Calculated properties

## rhombohedral copper(I) hexafluorophosphate (CuPF6) (R-3)
r²SCAN results
cell volume (hexagonal axes, 24 atoms): 280.3 Å³

## Pt7Cd (Fm-3m)
r²SCAN results
unit cell volume: 499.5 Å³
number of atoms in the cell: 32
volume per atom: 15.61 Å³

## tetragonal MgScRhPt (P-42m)
PBEsol results
volume of the unit cell (16 atoms): 252.2 Å³

## La3Bi6SbAs2 (C2/m)
HSE06 results
unit cell volume: 690.8 Å³
number of formula units Z: 2

## tetragonal Ag5Sn2 (P4/mmm)
PBEsol results
cell volume V: 138.4 Å³
number of formula units Z: 1
volume per atom: 19.78 Å³

## monoclinic Sn2PtSe6 (C2/m)
r2SCAN+rVV10 results
volume of the conventional unit cell (18 atoms): 446.4 Å³
volume per atom: 24.80 Å³

## HfZr2CN2 (Immm)
SevenNet-l3i5 (machine-learned potential) results
cell volume (12 atoms): 148.8 Å³

## orthorhombic CuTe5 (Cmcm)
rev-vdW-DF2 results
unit cell volume: 683.0 Å³
number of formula units Z: 4
volume per atom: 28.46 Å³